Simulation summary

Crystal	Symmetry	Theory	Vertical energy gap from the conduction band edge to the next band up [eV]	Minimum energy spacing between the highest and second-highest valence bands near the band edge [eV]	Lowest hole effective mass in any crystal direction [m_e]	Maximum eigenvalue of the hole effective-mass tensor [m_e]	Magnitude of the exchange splitting of the valence band edge [eV]	Vertical energy spacing from the valence band edge to the next band below [eV]
CaSnF6	R-3, #148	r²SCAN+rVV10	4.23	0.00	18.05	20.65	0.00	0.12